{"formula": "Ca₃O₇Zr₂", "sg": "Cmcm, orthorhombic", "xc": "Meep, on r2SCAN with the gap of HSE06", "efficiency η of a metalens zone (λ = 365 nm) [%]": 56.3}